| formula | symmetry | functional | result |
|---|---|---|---|
| Sr3Ga3TaSi2O14 | P321 | PBE0 | cell volume V 304.5 Å³; number of formula units Z 1 |
| AgAlV | P4/nmm, No. 129 | PBEsol | cell volume V 89.16 Å³; number of formula units Z 2 |
| NbSb2Si2Zr | P4mm, No. 99 | r2SCAN+SOC | cell volume V (Z = 1) 115.8 Å³; volume per atom 19.30 Å³ |
| GeMoSi3V | Amm2, No. 38 | WC | cell volume V 161.0 Å³; number of atoms in the cell 12; volume per atom 13.41 Å³ |
| ordered In0.5Ga0.5S | P6_3mc, No. 186 | r2SCAN | cell volume V 199.4 Å³; number of atoms in the cell 8; volume per atom 24.92 Å³ |
| AuCl5Cs2Pd | P4/mmm, No. 123 | HSE06 | cell volume V 284.9 Å³; number of atoms in the cell 9 |
| PtSiZr | Pnma, No. 62 | PBEsol | cell volume V 192.3 Å³; number of formula units Z 4; volume per atom 16.03 Å³ |
| CdMgS4Zn2 | Pm, No. 6 | PET-OMAD-S+D3(BJ) (machine-learned potential) | cell volume V 165.9 Å³; number of formula units Z 1 |
| Cu4InSn | F-43m, No. 216 | PBEsol | cell volume V (24 atoms) 355.6 Å³ |
| CsGaTe2 | C2/c, No. 15 | r2SCAN+rVV10 | cell volume V 2490 Å³; number of formula units Z 16 |
| NaCuNi2F8 | Cmmm | r2SCAN+U | cell volume V (24 atoms) 272.6 Å³ |
| AgBa2TaO6 | Fm-3m | r2SCAN | cell volume V 569.2 Å³; number of atoms in the cell 40 |
| Cl3IrTe6 | R-3c, No. 167 | r2SCAN+rVV10 | cell volume V (hexagonal axes) 1749 Å³; number of formula units Z 6; volume per atom 29.15 Å³ |
| HfNiSi | F-43m, No. 216 | PET-OMat-S (machine-learned potential) | cell volume V (Z = 4) 192.0 Å³ |
| 3R-tungsten disulphide | R3m, No. 160 | r2SCAN+D3(BJ) | cell volume V (hexagonal axes) 161.6 Å³; number of formula units Z 3 |
| N3Nb2Ta | Immm, No. 71 | PBE | cell volume V 129.7 Å³; number of formula units Z 2 |
| LaO8ScTa2 | C2, No. 5 | HSE06 | cell volume V 298.0 Å³; number of formula units Z 2 |
| Li2TaNbO6 | C2 | SevenNet-l3i5 (machine-learned potential) | cell volume V (20 atoms) 253.6 Å³ |
| F3H4NPb | R3c, No. 161 | optB86b-vdW | cell volume V (hexagonal axes, Z = 6) 624.8 Å³ |
| La10Te9 | R-3m | r2SCAN+rVV10 | cell volume V (hexagonal axes) 1971 Å³; number of formula units Z 3; volume per atom 34.58 Å³ |
| titanium mononitride (TiN) | P6_3/mmc, No. 194 | MACE-MPA-0 (machine-learned potential) | cell volume V 78.71 Å³; number of formula units Z 4; volume per atom 9.838 Å³ |
| AlCuRu | I4mm, No. 107 | PET-OMat-S (machine-learned potential) | cell volume V 79.35 Å³; number of formula units Z 2; volume per atom 13.23 Å³ |
| CrF5KRb | C2/m, No. 12 | PBE+U | cell volume V (32 atoms) 533.4 Å³; volume per atom 16.67 Å³ |
| 2H-lead diiodide | - | r2SCAN+rVV10 | cell volume V (Z = 1) 127.7 Å³ |